Calculated properties

According to rSCAN, cobalt ditelluride (Pa-3, cubic) has a mean density of states in a window of roughly ±0.4 eV centred on EF of 0.679 states/eV per atom.